Calculated properties

Within r2SCAN meta-GGA, L12 TiCo3 is found to have a cell volume V (Z = 1) of 46.16 Å³.
Within r2SCAN+rVV10, antifluorite potassium selenide [Fm-3m] is found to have a cell volume V (Z = 4) of 443.9 Å³.
Within PET-OMAD-S (machine-learned potential), titanium [Im-3m] is found to have a cell volume V (2 atoms) of 33.01 Å³.
CaAuAs [P63/mmc] was studied in r2SCAN+rVV10, where its cell volume V (Z = 2) equals 131.9 Å³.